When tetragonal LaCoB in P4/nmm is calculated with r²SCAN+rVV10 (remark: metallic, and in good metals electrons carry most of the heat), the Pugh's ratio B/G is 1.54, the vl is 4.40 km/s, the transverse elastic wave velocity vt is 2.60 km/s, the average elastic wave velocity vm is 2.88 km/s, the Debye characteristic temperature is 328 K and the κ_min is 0.78 W/mK. We ran DFT (r2SCAN) on orthorhombic AgZn3 in Cmcm and found that its E_f is -0.03 eV atom⁻¹. Experimentally, AgZn3 (P63/mmc) has a formation enthalpy of -21.8 kJ/mol (298 K). When tetragonal Ru2IrNi2Al5 in P4mm (-1.5% uniaxial strain along [100]) is calculated with hybrid DFT (HSE06), the calculated E_gap is 0.00 eV. We ran DFT (r2SCAN) on hexagonal YZn5 in P6/mmm and found that its a-axis plasma energy is 5.1 eV and its ħω_p,c is 5.8 eV. When Ca3Rh2As4 in C2/m is calculated with DFT (r2SCAN), the optical reflectivity R at 450 nm is 46 %, the optical reflectivity R at 550 nm is 50 %, the optical reflectivity R at 633 nm is 51 % and the optical reflectivity R at 650 nm is 51 %. When Sr10Al4Si6O in Immm is calculated with DFT (r2SCAN), the imaginary part of the interband dielectric function at 3 eV is 9.3 and the imaginary part of the interband dielectric function at 5 eV is 5.8. We ran DFT (r2SCAN) on orthorhombic La4Ti5O2S12 in Amm2 and found that its mean atoms-in-molecules (AIM) charge on La is 1.98 e, its mean atoms-in-molecules (AIM) charge on Ti is 1.77 e, its mean atoms-in-molecules (AIM) charge on O is -1.31 e and its mean atoms-in-molecules (AIM) charge on S is -1.18 e. When LaRhBi in Pnma is calculated with DFT (r2SCAN), the wavelength of the reflectance dip is 630 nm and the R at the reflectance dip is 41 %.